Calculated properties

compound  space group  functional  remark  result
O12Sb4Sn  I4/mmm  r2SCAN  -  cell volume 433.5 Å³; number of formula units Z 2
Ga3P2Sb  P3m1  MACE-MPA-0 (machine-learned potential)  -  cell volume (Z = 1) 141.7 Å³; volume per atom 23.62 Å³
4H-ZnSe  P63mc  PET-OMAD-S (machine-learned potential)  -  cell volume (Z = 4) 179.0 Å³
K2MnU3O12  R-3m  r2SCAN+U  -  cell volume (hexagonal axes, Z = 3) 924.5 Å³; volume per atom 17.12 Å³
Ca2Na2NpO6  C2/m  r2SCAN+U  -  cell volume (22 atoms) 328.0 Å³
N4O2Sr3Ta2  I4/mmm  r2SCAN  -  cell volume 334.6 Å³; number of formula units Z 2
BaSrZn2O4  Pmn21  PBEsol  -  cell volume 229.9 Å³; number of formula units Z 2; volume per atom 14.37 Å³
Ag4FeSc5  P4/mmm  PBEsol  -  cell volume (10 atoms) 182.7 Å³; volume per atom 18.27 Å³
silver tantalate  Pm-3m  LDA  -  cell volume 59.59 Å³; number of formula units Z 1; volume per atom 11.92 Å³
MgMn2SSe2  Imm2  r2SCAN  not the ground state  cell volume (Z = 2) 296.5 Å³
Ga3Os8SnW4  I4/mmm  PBEsol  -  cell volume (32 atoms) 468.7 Å³
rock-salt gallium phosphide  -  LDA  -  cell volume 129.8 Å³; number of formula units Z 4
gupeiite (triiron silicide)  -  r2SCAN  doubtful  cell volume 178.0 Å³; number of formula units Z 4
ordered Cd0.5Zn0.5S  P3m1  WC  -  cell volume 87.29 Å³; number of atoms in the cell 4
Fe2Mn2Al  R-3m  PBEsol  -  cell volume (hexagonal axes) 165.3 Å³; number of atoms in the cell 15; volume per atom 11.02 Å³
AlCuO5Sc2  P3m1  rev-vdW-DF2  -  cell volume (Z = 1) 105.3 Å³
TiVInC  P63mc  PBEsol  -  cell volume 110.3 Å³; number of atoms in the cell 8
BiCrO5Ti  C2/m  PBE+U  -  cell volume (32 atoms) 487.0 Å³; volume per atom 15.22 Å³
PdAsS  Pnma  r2SCAN  -  cell volume (12 atoms) 249.1 Å³
AuInNi  F-43m  LDA  -  cell volume (12 atoms) 220.2 Å³
Ta2Nb4C3N3  P3m1  vdW-DF  -  cell volume 136.1 Å³; number of atoms in the cell 12
GaAl3N4  P-4m2  PBEsol+D3  -  cell volume 85.94 Å³; number of atoms in the cell 8; volume per atom 10.74 Å³
Ge2Mn6P  P-62m  PBEsol  doubtful: it relaxed to a cell whose proportions differ from the given one's by over 8%  cell volume 107.1 Å³; number of atoms in the cell 9
Ga2Al2NAs2P  Pm  GFN1-xTB (tight binding)  -  cell volume (8 atoms) 158.8 Å³
Mg2PbZnTe4  Pm  LDA  -  cell volume 252.2 Å³; number of atoms in the cell 8; volume per atom 31.52 Å³
Mg2S3SeZn2  Cmm2  PET-OMAD-S (machine-learned potential)  -  cell volume (16 atoms) 346.3 Å³
As2B3GaN2  P3m1  rev-vdW-DF2  -  cell volume 106.5 Å³; number of formula units Z 1
ordered Hg0.25Zn0.75Te  Amm2  r2SCAN  -  cell volume (16 atoms) 483.3 Å³
AlInN2  Cm  PBEsol  -  cell volume 204.9 Å³; number of formula units Z 4
BSe3Y4  R-3m  r2SCAN  -  cell volume (hexagonal axes) 552.0 Å³; number of atoms in the cell 24; volume per atom 23.00 Å³
CsCl-type HfRu  -  r2SCAN  -  cell volume 33.85 Å³; number of formula units Z 1
Ge2Ni2PtW  P4mm  r2SCAN+rVV10  -  cell volume (Z = 1) 80.82 Å³